Density: theory against experiment

### La2Fe2S5 (Cmc21)
| source | value | notes |
|---|---|---|
| r2SCAN | 4.9 g/cm³ | calculated |
| measured | 4.76 g/cm³ | directly measured density |

### YbCl2 (Pbca)
| source | value | notes |
|---|---|---|
| r2SCAN | 5.44 g/cm³ | calculated |
| measured | 5.27 g/cm³ | - |
| measured | 5.272 g/cm³ | SrI2 type, 298 K, X-ray diffraction |
| measured | 5.303 g/cm³ | SrI2 type, 298 K, X-ray diffraction |

### BaMg2Pb2 (P4/nmm)
| source | value | notes |
|---|---|---|
| PBE | 6.37 g/cm³ | calculated |
| PBEsol | 6.699 g/cm³ | calculated |
| r2SCAN | 6.52 g/cm³ | calculated |
| measured | 6.5 g/cm³ | CaBe2Ge2 type, measured density |

### MgCu2-type DyAl2
| source | value | notes |
|---|---|---|
| r2SCAN | 5.99 g/cm³ | calculated |
| PBEsol | 6.08 g/cm³ | calculated |
| measured | 5.965 g/cm³ | X-ray density |

### bixbyite In2O3 (Ia-3)
| source | value | notes |
|---|---|---|
| PBE | 6.755 g/cm³ | calculated |
| r2SCAN | 7.04 g/cm³ | calculated |
| PBEsol | 7.008 g/cm³ | calculated |
| measured | 7.08 g/cm³ | 298 K |

### OsSb2 (Pnnm)
| source | value | notes |
|---|---|---|
| PBE | 10.88 g/cm³ | calculated |
| r2SCAN | 11.08 g/cm³ | calculated |
| PBEsol | 11.28 g/cm³ | calculated |
| measured | 11.291 g/cm³ | loellingite |

### Cs2UO4 (I4/mmm)
| source | value | notes |
|---|---|---|
| r2SCAN | 6.495 g/cm³ | calculated |
| HSE06 | 6.43 g/cm³ | calculated |
| PBE | 6.26 g/cm³ | calculated |
| measured | 6.6 g/cm³ | tetragonal, 298 K |

### Mg3NF3 (Pm-3m)
| source | value | notes |
|---|---|---|
| r2SCAN | 3.21 g/cm³ | calculated |
| PBEsol | 3.185 g/cm³ | calculated |
| PBE | 3.09 g/cm³ | calculated |
| measured | 3.18 g/cm³ | cubic, X-ray density, powder X-ray diffraction |

### α-KNO3 (Pnma)
| source | value | notes |
|---|---|---|
| PBE | 1.98 g/cm³ | calculated |
| HSE06 | 2.04 g/cm³ | calculated |
| r2SCAN | 2.16 g/cm³ | calculated |
| measured | 2.11 g/cm³ | α, 289 K |
| measured | 2.109 g/cm³ | specific gravity |
| measured | 2.1 g/cm³ | niter, orthorhombic |
| measured | 2.09 g/cm³ | niter |

### kieserite-type NiSeO4·H2O
| source | value | notes |
|---|---|---|
| r2SCAN+U+rVV10 | 4 g/cm³ | calculated |
| r2SCAN+U | 3.91 g/cm³ | calculated |
| PBE | 3.767 g/cm³ | calculated |
| measured | 3.932 g/cm³ | 298 K, X-ray density, X-ray powder diffraction |

### α-NaNH2
| source | value | notes |
|---|---|---|
| PBEsol | 1.438 g/cm³ | calculated |
| r2SCAN | 1.44 g/cm³ | calculated |
| measured | 1.39 g/cm³ | orthorhombic |
| measured | 1.37 g/cm³ | - |

### zinc-blende CdSe
| source | value | notes |
|---|---|---|
| HSE06 | 5.48 g/cm³ | calculated |
| PBEsol | 5.628 g/cm³ | calculated |
| r2SCAN | 5.509 g/cm³ | calculated |
| measured | 5.66 g/cm³ | zinc blende |
| measured | 5.74 g/cm³ | zincblende, 300 K |
| measured | 5.67 g/cm³ | zincblende |

### LaZn11 (I41/amd)
| source | value | notes |
|---|---|---|
| revTPSS | 7.75 g/cm³ | calculated |
| r2SCAN | 7.54 g/cm³ | calculated |
| measured | 7.27 g/cm³ | BaCd11 type, X-ray density, X-ray powder diffraction |

### BaMg2Sb2 (P-3m1)
| source | value | notes |
|---|---|---|
| HSE06 | 4.4 g/cm³ | calculated |
| PBEsol | 4.507 g/cm³ | calculated |
| r2SCAN | 4.38 g/cm³ | calculated |
| measured | 4.47 g/cm³ | Al2CaSi2 type, X-ray density |

### Sr11InSb9 (Iba2)
| source | value | notes |
|---|---|---|
| r2SCAN+rVV10 | 5.04 g/cm³ | calculated |
| measured | 5.086 g/cm³ | orthorhombic, 120 K, X-ray density |

### Bi2Al4O9 (Pbam)
| source | value | notes |
|---|---|---|
| r2SCAN+rVV10 | 6.28 g/cm³ | calculated |
| PBE | 6.002 g/cm³ | calculated |
| r2SCAN | 6.21 g/cm³ | calculated |
| measured | 6.12 g/cm³ | - |
| measured | 6220 kg/m³, or 6.22 g/cm³ | - |